First-principles data

Crystal	Space group	Theory	Result
Sr2Al3Ge	Pmm2	GGA-PBEsol	cell volume (6 atoms) 156.4 Å³
YNbO4 (yttrium niobate)	No. 26	GGA-PBE	unit cell volume (Z = 2) 149.8 Å³